At the HSE06 level, Cu2SiS3 [Cmc21] shows a HSE06 birefringence at 248 nm of 0.619 and a n(248 nm, HSE06) of 2.91.
According to r²SCAN+rVV10, Fm-3m HfO2(111), distorted by relaxation, on Fm-3m Ir(111) (remark: it rests on a soft mode; an idealized interface; this method failed its lab check) has an inverse interface capacitance 1/C<sub>i</sub> (ions relaxed) of 0.7 m²/F and an added EOT (electronic + ionic response) of 0.2 Å.
At the r²SCAN+rVV10 level, trigonal NaInThCl<sub>6</sub> [P-31c] shows a Cl-site V<sub>zz</sub> of 3.03 ×10²¹ V/m², a Cl quadrupolar asymmetry parameter η<sub>Q</sub> of 0.79, an unsigned quadrupole coupling constant (QCC) of Cl of 5.99 MHz and a position of the highest-frequency peak in the chlorine NQR spectrum of 3.29 MHz.
At the r²SCAN+rVV10 level, orthorhombic CsGdCdTe<sub>3</sub> [Cmcm] (calculated at 300 K) shows a cubic anharmonic force as a percentage of the harmonic force at classical thermal displacements of 23, a percentage share of four-phonon interactions in the scattering of heat-conducting phonons of 12 and a coherence contribution to lattice thermal conductivity in percent of 7.
At the r2SCAN level, CaRhRuO6 [P-31c] shows an elastic constant C<sub>11</sub> of 238 GPa, an elastic constant C<sub>12</sub> of 139 GPa, an elastic constant C<sub>13</sub> of 65.1 GPa, an elastic constant C<sub>33</sub> of 101 GPa, an elastic constant C<sub>44</sub> of 42.2 GPa and an elastic constant C<sub>15</sub> of 10.4 GPa.
According to r²SCAN and r²SCAN+rVV10, SbOF3 [P-1] has a highest polar longitudinal optical phonon frequency of 881 cm^-1.
At the r²SCAN shifted to the HSE06 gap level, orthorhombic K<sub>2</sub>Co<sub>3</sub>Se<sub>4</sub> [Fmmm] shows a calculated optical absorption onset relative to E<sub>g</sub> of 0.37 eV, a threshold energy for direct absorption of 10 per micrometer of 2.63 eV, an α<sub>dir</sub>(589 nm) of 0.00 per μm and an ideal solar cell efficiency η (thickness L = 0.5 μm, direct absorption) of 14.3 %.
According to r2SCAN, tetragonal MnRh<sub>2</sub>Sn [I4/mmm] has a density of states within about 0.4 eV of the Fermi energy of 0.264 states/eV per atom, a Γ-point frequency of the computational cell's topmost phonon branch of 233.4 cm^-1 and a largest atomic spin magnetic moment of 4.141 μ_B.
At the r2SCAN level, rhombohedral Zr<sub>8</sub>C<sub>3</sub>ON<sub>4</sub> [R-3m] shows a CIELAB lightness L* of 81, a CIELAB red-green coordinate a* of 2, a yellowness (b*) of 48 and a metric chroma C*<sub>ab</sub> of 48.
At the r²SCAN+rVV10 with HSE06 band edges level, AlGaN<sub>2</sub>(010) (Pmc2<sub>1</sub>) [wurtzite (10-10)] contacted by MgAu(110) (Pm-3m), coincidence cell 2 (remark: this method failed a lab check: a barrier's change between two metals on one substrate) shows an E<sub>c</sub> − E<sub>F</sub> at the interface of 2.23 eV and an E<sub>F</sub> − E<sub>v</sub> at the interface of 2.15 eV.
At the HSE06 level, tetragonal AcTaS<sub>4</sub> [I4<sub>1</sub>/amd] shows a calculated minimum direct band gap of 2.73 eV, a calculated band gap including spin-orbit coupling of 2.68 eV and a calculated SOC-corrected minimum direct gap of 2.74 eV.
At the r2SCAN level, monoclinic Ca<sub>2</sub>ScHfAs<sub>4</sub> [P2/m] shows a Ca 3d PDOS at E<sub>F</sub> (states/eV/Ca atom) of 0.13, a Sc 3d PDOS at E<sub>F</sub> (states/eV/Sc atom) of 0.14, a Hf 5d PDOS at E<sub>F</sub> (states/eV/Hf atom) of 0.14, an As 4s PDOS at E<sub>F</sub> (states/eV/As atom) of 0.004 and an As 4p PDOS at E<sub>F</sub> (states/eV/As atom) of 0.40.
According to r²SCAN+rVV10, HgIn4P4S [R3m] has an atomic volume of 25.5 Å³ per atom.
According to r2SCAN, monoclinic Ag<sub>2</sub>PbTiF<sub>8</sub> [P2/m] has an electron effective mass along b of 3.2 m_e, an electron effective mass at 7° from the a axis of 8.8 m_e and an electron effective mass m<sub>e</sub>* at 7° from the (001) normal of 15 m_e.
According to r²SCAN+U and HSE06, orthorhombic SrNiF<sub>4</sub> [Cmc2<sub>1</sub>] (remark: signs depend on the cell's orientation) has a piezoelectric tensor component e<sub>15</sub> of 0.05 C/m², a piezoelectric tensor component e<sub>24</sub> of 1.22 C/m², a piezoelectric tensor component e<sub>31</sub> of 0.02 C/m², a piezoelectric tensor component e<sub>32</sub> of 0.01 C/m² and a piezoelectric tensor component e<sub>33</sub> of -0.34 C/m².
According to r²SCAN+rVV10, MgSiS3 [P21/m] has an electron band mass of 0.48 m_e.